First-principles data

When HoRh(110) (Pm-3m) on RbCl(100) (Fm-3m) is calculated with r2SCAN+rVV10 with HSE06 band edges (remark: this method failed a lab check: a barrier's change between two metals on one substrate; 4f levels left out), the Schottky barrier to the conduction band is 1.15 eV and the Schottky barrier to the valence band is 5.14 eV.
We ran DFT-HSE06 on substitutional Sb on the Ge site at the NiGe(010)/Ge(001) interface (1.55×10¹⁴ cm⁻²) (remark: a lone dopant may differ; an idealized interface; the same calculation in r2SCAN failed its lab check) and found that its barrier height for electrons (ΦB,n) is 0.47 eV and its hole Schottky barrier height is 0.28 eV.
We ran r2SCAN+rVV10 with HSE06 band edges on Au(111) (Fm-3m) on HoN(100) (Fm-3m) (remark: this method failed a lab check: a barrier's change between two metals on one substrate; 4f levels left out) and found that its Schottky barrier to the conduction band is 0.0790 eV and its Schottky barrier to the valence band is 0.750 eV.
When an Er2Pt contact on β-Ga2O3(100) is calculated with r2SCAN with HSE06 band edges (remark: this method failed its lab check; 4f levels left out), the Schottky barrier to the conduction band is 0.07 eV and the Schottky barrier to the valence band is 4.12 eV.
When Ru(0001) (P63/mmc) on BaBr2(001) (Pnma) is calculated with r2SCAN+rVV10 with HSE06 band edges (remark: this method failed a lab check: a barrier's change between two metals on one substrate), the Schottky barrier to the conduction band is 1.89 eV and the Schottky barrier to the valence band is 3.31 eV.
We ran r2SCAN+rVV10 with HSE06 band edges on Al(100) (Fm-3m) on FeGa3(001) (P42/mnm) (remark: this method failed a lab check: a barrier's change between two metals on one substrate) and found that its Schottky barrier to the conduction band is 0.40 eV and its Schottky barrier to the valence band is 0.52 eV.
When Nb3Si2(100) (P4/mbm) on BaMg2P2(10-11) (P-3m1) is calculated with r2SCAN+rVV10 with HSE06 band edges (remark: this method failed a lab check: a barrier's change between two metals on one substrate), the Schottky barrier to the conduction band is -0.01 eV and the Schottky barrier to the valence band is 1.77 eV.
When monolayer MoSSe (S side down) on Pt(110) is calculated with r2SCAN+rVV10 with HSE06 band edges (remark: this method failed a lab check: a barrier's change between two contacts, against spectra), the Schottky barrier to the conduction band is 0.755 eV and the Schottky barrier to the valence band is 1.19 eV.
When single-layer PtTe2 supported on Ru(10-11) is calculated with r2SCAN+rVV10 with HSE06 band edges (remark: this method failed a lab check: a barrier's change between two contacts, against spectra), the Schottky barrier to the conduction band is 1.047 eV and the Schottky barrier to the valence band is -0.396 eV.
When a Ni3Si contact on Si(111), with segregated Ag is calculated with r2SCAN with HSE06 band edges (remark: this method failed its lab check), the Schottky barrier to the conduction band is 0.58 eV and the Schottky barrier to the valence band is 0.54 eV.
We ran r2SCAN+rVV10 with HSE06 band edges on single-layer WSe2 supported on Sb(0001) (remark: this method failed a lab check: a barrier's change between two contacts, against spectra) and found that its Schottky barrier to the conduction band is 0.627 eV and its Schottky barrier to the valence band is 1.122 eV.
When W(100) (Pm-3n) on CaMgC2O6(10-14) (R-3) is calculated with r2SCAN+rVV10 with HSE06 band edges (remark: this method failed a lab check: a barrier's change between two metals on one substrate), the Schottky barrier to the conduction band is 2.61 eV and the Schottky barrier to the valence band is 4.58 eV.
When a Mo contact on Ge(110) is calculated with r2SCAN with HSE06 band edges, the Schottky barrier to the conduction band is 0.49 eV and the Schottky barrier to the valence band is 0.16 eV.
When Hf3Te2(001) (I4/mmm) on PtS(110) (P42/mmc) is calculated with r2SCAN+rVV10 with HSE06 band edges (remark: this method failed a lab check: a barrier's change between two metals on one substrate), the Schottky barrier to the conduction band is 1.06 eV and the Schottky barrier to the valence band is 0.51 eV.
When Pm-3m ErMg(100) on Pmn21 AgCu2PS4(010) is calculated with r2SCAN+rVV10 with HSE06 band edges (remark: this method failed a lab check: a barrier's change between two metals on one substrate; 4f levels left out), the Schottky barrier to the conduction band is 1.80 eV and the Schottky barrier to the valence band is 0.70 eV.
We ran r2SCAN with HSE06 band edges on NiSi on Si(001), with segregated P (remark: this method failed its lab check) and found that its Schottky barrier to the conduction band is 0.48 eV and its Schottky barrier to the valence band is 0.64 eV.
We ran r2SCAN+rVV10 with HSE06 band edges on Gd2BiO2(001) (I4/mmm) on MoS2(0001) (P63/mmc) (remark: this method failed a lab check: a barrier's change between two metals on one substrate; 4f levels left out) and found that its Schottky barrier to the conduction band is 0.62 eV and its Schottky barrier to the valence band is 0.82 eV.
When a-Nd0.9In0.1O1.5 on Ge is calculated with r2SCAN with hybrid band edges (remark: a learned potential made the glass; this method failed its lab check; 4f levels left out), the electron tunneling barrier is 2.263 eV and the hole tunneling barrier is 1.672 eV.
We ran r2SCAN with HSE06 band edges on a Rh2Sb contact on SiGe(001) (remark: this method failed its lab check) and found that its Schottky barrier to the conduction band is 0.80 eV and its Schottky barrier to the valence band is 0.24 eV.
We ran r2SCAN+rVV10 with HSE06 band edges on Bi(01-15) (R-3m) on MgGeO3(110) (C2/c) (remark: this method failed a lab check: a barrier's change between two metals on one substrate) and found that its Schottky barrier to the conduction band is 0.771 eV and its Schottky barrier to the valence band is 3.81 eV.
We ran r2SCAN with HSE06 band edges on a Pt5Ga3 contact on CdSe(0001) (remark: this method failed its lab check) and found that its Schottky barrier to the conduction band is 0.14 eV and its Schottky barrier to the valence band is 1.27 eV.
When LaTe(100) (Fm-3m) on LaAlO3(11-20) (R-3c) is calculated with r2SCAN+rVV10 with HSE06 band edges (remark: this method failed a lab check: a barrier's change between two metals on one substrate), the Schottky barrier to the conduction band is 0.67 eV and the Schottky barrier to the valence band is 4.58 eV.
When a-ZnO0.73N0.18 on single-layer WS2 is calculated with r2SCAN with hybrid band edges (remark: a learned potential made the glass; this method failed its lab check), the electron tunneling barrier is 0.245 eV and the hole tunneling barrier is -0.177 eV.
We ran DFT-HSE06 on sevenfold CoSi2(001)/Si(001) interface with As substituted for Si (1.69×10¹⁴ cm⁻²) (remark: an idealized interface; the same calculation in r2SCAN failed its lab check) and found that its barrier height for electrons (ΦB,n) is 0.20 eV and its hole Schottky barrier height is 0.95 eV.
We ran r2SCAN with HSE06 band edges on YGe on AlGaSb2(110) (remark: this method failed its lab check) and found that its Schottky barrier to the conduction band is 0.37 eV and its Schottky barrier to the valence band is 0.48 eV.
When LaPd3(110) (Pm-3m) on CdSe(110) (F-43m) is calculated with r2SCAN+rVV10 with HSE06 band edges (remark: this method failed a lab check: a barrier's change between two metals on one substrate), the Schottky barrier to the conduction band is 0.03 eV and the Schottky barrier to the valence band is 1.36 eV.
We ran r2SCAN+rVV10 with HSE06 band edges on Pbam Y4C5(010) on F-43m BN(110) (remark: this method failed a lab check: a barrier's change between two metals on one substrate) and found that its Schottky barrier to the conduction band is 2.85 eV and its Schottky barrier to the valence band is 2.94 eV.
When P63/mcm Y5Ge3(0001) on P63/mmc WSe2(0001) is calculated with r2SCAN+rVV10 with HSE06 band edges (remark: this method failed a lab check: a barrier's change between two metals on one substrate), the Schottky barrier to the conduction band is 0.40 eV and the Schottky barrier to the valence band is 1.02 eV.
We ran r2SCAN+rVV10 with HSE06 band edges on YSi2(10-11) (P6/mmm) on Si2N2O(110) (Cmc21) (remark: this method failed a lab check: a barrier's change between two metals on one substrate) and found that its Schottky barrier to the conduction band is 3.79 eV and its Schottky barrier to the valence band is 2.86 eV.
We ran r2SCAN+rVV10 with HSE06 band edges on Hf3AlN(001) (Cmcm) on BaTiO3(11-20) (R3m) (remark: this method failed a lab check: a barrier's change between two metals on one substrate) and found that its Schottky barrier to the conduction band is 0.169 eV and its Schottky barrier to the valence band is 3.50 eV.
We ran DFT-HSE06 on Pd(001)/GaN(0001) interface with Be on the Ga site (1.42×10¹⁴ cm⁻²) (remark: the cell has a built-in field; a lone dopant may differ; an idealized interface; the same calculation in r2SCAN failed its lab check on Si and Ge) and found that its barrier height for electrons (ΦB,n) is 1.77 eV and its hole Schottky barrier height is 1.42 eV.
We ran r2SCAN+rVV10 with HSE06 band edges on TiN(001) on top of Sr-terminated orthorhombic perovskite-structured SrZrO3(010) and found that its Schottky barrier to the conduction band is 0.574 eV.